Crystal & Space group & Method & Result \\
\hline
monoclinic MnPtO4 & P21/c, monoclinic & r²SCAN+U & average Mn Bader charge 2.05 e; average Pt Bader charge 1.75 e; average O Bader charge -0.95 e \\
Fm-3m TiN(100) on P3121 Te(10-10) & - & r²SCAN+rVV10 & minimum interfacial distance 2.86 Å; interface dipole -1.73 eV \\